First-principles data

MnSnNi6 intermetallic (#123) by rSCAN (remark: doubtful: it includes the strain energy of another functional's geometry) → formation energy -0.17 eV per atom
inverse Heusler Mn2RuSn by DFT-r2SCAN → formation energy -0.13 eV per atom
La5Pd2In (I4/mcm) by DFT-r2SCAN → formation energy -0.60 eV per atom
Zr2N2Po (#194) by DFT-HSE06 → formation energy -1.44 eV per atom
TaMnSi2 (P21/m), no spin by DFT-r2SCAN → formation energy -0.14 eV per atom
Hf2Si0.25Ga0.75 (I4/mcm), random alloy by DFT-r2SCAN → formation energy -0.55 eV per atom
Ca2(O2)F2 (C2/m) by DFT-r2SCAN → formation energy -3.20 eV per atom
Ta3V3Nb intermetallic (#148) by DFT-HSE06 (remark: doubtful: it relaxed to a cell whose proportions differ from the given one's by over 8%) → formation energy 0.03 eV per atom
B3N2P (#119) by PET-MAD-S 1.6 (machine-learned potential) → formation energy -0.60 eV per atom
NbPdGa (I4mm) by DFT-HSE06 (remark: doubtful: it includes the strain energy of another functional's geometry) → formation energy -0.57 eV per atom
YbY2Se4 (Pnma) by r2SCAN+rVV10 → formation energy -2.22 eV per atom
In5N3As2 (I4/mmm) by DFT (LDA) (remark: doubtful: it includes the strain energy of another functional's geometry) → formation energy 0.19 eV per atom
CoAlIrO6 (cobalt aluminum iridium oxide) (#163) by r2SCAN+U → formation energy -1.54 eV per atom
KNbSe3 (potassium niobium selenide) (#14) by r2SCAN+rVV10 → formation energy -1.08 eV per atom
RbAlF4 (rubidium aluminum fluoride) (#123) by DFT-r2SCAN → formation energy -3.65 eV per atom
MgNbOsAl (F-43m) by DFT-r2SCAN → formation energy -0.38 eV per atom
(O2)Bi2F6 (#64) by r2SCAN+rVV10 → formation energy -2.04 eV per atom
Ti6TaAl3 intermetallic (#11) by DFT-r2SCAN → formation energy -0.27 eV per atom
Sr2YSnN3 (I-42m) by DFT-r2SCAN → formation energy -0.94 eV per atom
LiAg2SbSe4 (#82) by SOGGA → formation energy -0.25 eV per atom
ordered CuHg2AlTe1.5Se2.5 (#6) by DFT-r2SCAN → formation energy -0.40 eV per atom
RuBi6O12 (ruthenium bismuth oxide) (#148) by DFT-PBEsol → formation energy -1.23 eV per atom
ZrPtS2Se2 (P3m1) by r2SCAN-L (remark: doubtful: it includes the strain energy of another functional's geometry) → formation energy -1.01 eV per atom
Y3Zn2Si (yttrium zinc silicide) (#123) by GAM → formation energy -0.26 eV per atom